1. LaMgO6SrTa (space group No. 7): r²SCAN volume of the conventional unit cell (20 atoms) 254.0 Å³
2. Hg2S3SeTeZn3 (space group No. 6): Stillinger-Weber (force field) unit cell volume 485.1 Å³, number of formula units Z 2
3. GeO8SiSn2 (space group No. 47): rigid-ion Morse (force field) unit cell volume 124.3 Å³, number of formula units Z 1
4. O8Se3Te (space group No. 40): rVV10 unit cell volume (48 atoms) 744.2 Å³
5. Cr2FeGeN (space group Pmm2): r²SCAN unit cell volume (5 atoms) 61.25 Å³, volume per atom 12.25 Å³
6. Pd2Ti (space group No. 139): r²SCAN conventional cell volume 91.37 Å³, number of formula units Z 2
7. BiCaNa (space group No. 216): GGA-PBEsol unit cell volume 410.3 Å³, number of formula units Z 4, volume per atom 34.19 Å³
8. Cd4HgS5 (space group R3m): PET-OMat-S (machine-learned potential) unit cell volume (hexagonal axes) 789.3 Å³, number of atoms in the cell 30, volume per atom 26.31 Å³
9. BiSbSe2Te (space group No. 160): r²SCAN+D3(BJ) unit cell volume (hexagonal axes, Z = 3) 446.7 Å³, volume per atom 29.78 Å³
10. Y2ScAlO6 (space group R3): GGA-PBEsol cell volume (hexagonal axes, Z = 3) 359.1 Å³
11. Mg3ZnSn2Si2N8 (space group C2): GGA-PBE conventional cell volume (32 atoms) 396.1 Å³, volume per atom 12.38 Å³
12. HfAg2 (space group P4/nmm): optB88-vdW volume of the conventional unit cell (6 atoms) 114.7 Å³, volume per atom 19.11 Å³
13. MnAl3 (space group P-3m1): r²SCAN cell volume (52 atoms) 770.1 Å³, volume per atom 14.81 Å³
14. orthorhombic CsPbBr3 (space group Pnma): DFT-LDA (remark: doubtful: it relaxed to a cell whose proportions differ from the given one's by over 8%) unit cell volume (Z = 4) 721.9 Å³
15. CsLaTe2 (space group No. 166): MACE-MPA-0+D3(BJ) (machine-learned potential) volume of the conventional unit cell (hexagonal axes) 510.9 Å³, number of formula units Z 3
16. ThSi2-type uranium disilicide: TM volume of the conventional unit cell (12 atoms) 205.3 Å³
17. B2Mg4Sn (space group No. 8): r²SCAN cell volume 1868 Å³, number of atoms in the cell 112
18. MoO2PSr (space group No. 123): GGA-PBEsol unit-cell volume 76.68 Å³, number of formula units Z 1
19. AlNOZn (space group No. 29): HSE volume of the unit cell (16 atoms) 176.8 Å³
20. RbCdAs (space group P-6m2): HSEsol cell volume V (3 atoms) 94.80 Å³
21. AlPt2SnSr (space group No. 129): r²SCAN cell volume V 214.5 Å³, number of formula units Z 2
22. Bi2Sb2STe3Se2 (space group Pm): PBE+D3(BJ) unit-cell volume 297.3 Å³, number of atoms in the cell 10, volume per atom 29.73 Å³
23. Au3BaSr (space group No. 63): r²SCAN unit cell volume 579.4 Å³, number of atoms in the cell 20
24. K2LiAlF6 (space group P-3m1): r²SCAN0 volume of the conventional unit cell (30 atoms) 359.7 Å³